At the PET-OMat-S (machine-learned potential) level, Cd₂BaCs₂Se₄ (C2/m, No. 12) shows a conventional cell volume of 666.9 Å³ and a number of formula units Z of 2. According to DFT-PBEsol, Al7PAs6 (R3m) has a conventional cell volume (hexagonal axes) of 947.4 Å³ and a number of formula units Z of 3. At the r²SCAN+rVV10 level, Rb₂Ge₂O₅ (R3̄c, No. 167) shows a conventional cell volume (hexagonal axes) of 1031 Å³ and a number of formula units Z of 6. According to DFT-r2SCAN, Nb₁₀Ta (C2/m, No. 12) has a conventional cell volume of 395.5 Å³, a number of atoms in the cell of 22 and a volume per atom of 17.98 Å³. At the r²SCAN+rVV10 level, Y₂CeI₆ (C2/m, No. 12) shows a conventional cell volume (18 atoms) of 676.4 Å³. According to r²SCAN+rVV10, changchengite (IrBiS) has a conventional cell volume of 233.9 Å³, a number of formula units Z of 4 and a volume per atom of 19.49 Å³. At the DFT-r2SCAN level, Al₂HgSe₄ (P4̄2m, No. 111) shows a conventional cell volume of 182.2 Å³ and a number of formula units Z of 1. At the DFT-r2SCAN level, NbHf₄N₅ (I4/m, No. 87) shows a conventional cell volume of 229.0 Å³, a number of atoms in the cell of 20 and a volume per atom of 11.45 Å³. According to rev-vdW-DF2, HNiO₂ (Pmn2₁, No. 31) has a conventional cell volume of 66.18 Å³ and a number of formula units Z of 2. At the DFT-r2SCAN level, IrRh2Si2 (C2/m) shows a conventional cell volume of 139.1 Å³, a number of atoms in the cell of 10 and a volume per atom of 13.91 Å³. According to r²SCAN+D3(BJ)-ATM, perfluoronaphthalene (C₁₀F₈) has a conventional cell volume of 436.1 Å³, a number of atoms in the cell of 36 and a volume per atom of 12.11 Å³. According to vdW-DF3-opt1, GaB₃Sb₃As (Pmm2, No. 25) has a conventional cell volume of 153.3 Å³, a number of formula units Z of 1 and a volume per atom of 19.17 Å³. According to PET-MAD-S 1.6 (machine-learned potential), GaZnLa (Imm2, No. 44) has a conventional cell volume (12 atoms) of 272.1 Å³. At the PET-OMat-S (machine-learned potential) level, InZnSm₂ (P4/mmm, No. 123) shows a conventional cell volume of 104.7 Å³ and a number of formula units Z of 1. At the PET-MAD-S 1.6 (machine-learned potential) level, NaK2F3 (I4/mmm) shows a conventional cell volume (Z = 2) of 202.9 Å³. At the r²SCAN+rVV10 level, Cs2PdSe4 (Ibam) shows a conventional cell volume of 957.3 Å³ and a number of formula units Z of 4. At the DFT-r2SCAN level, GaSc₃O₆ (Ia3̄, No. 206) shows a conventional cell volume (Z = 8) of 912.0 Å³. At the r²SCAN+rVV10 level, Mn₃V₄LiNa₈H₂₄ (Pm3̄m, No. 221) shows a conventional cell volume of 405.2 Å³, a number of formula units Z of 1 and a volume per atom of 10.13 Å³. At the DFT-r2SCAN level, BiRhYLi (F4̄3m, No. 216) shows a conventional cell volume of 306.5 Å³ and a number of atoms in the cell of 16. At the DFT-PBE level, Pb3O2(SeO3) (Cmc21) shows a conventional cell volume (36 atoms) of 800.6 Å³. At the r²SCAN+rVV10 level, beta-ZnP2 (P21/c) shows a conventional cell volume (Z = 8) of 466.1 Å³. At the DFT-PBEsol level, NaAlGe (P4/nmm) shows a conventional cell volume (6 atoms) of 126.4 Å³. At the MACE-MPA-0 (machine-learned potential) level, AlInPt₆ (P4/mmm, No. 123) shows a conventional cell volume of 127.2 Å³ and a number of formula units Z of 1. At the rVV10 level, GeBi2Te4 (R-3m) shows a conventional cell volume (hexagonal axes, Z = 3) of 712.8 Å³ and a volume per atom of 33.94 Å³.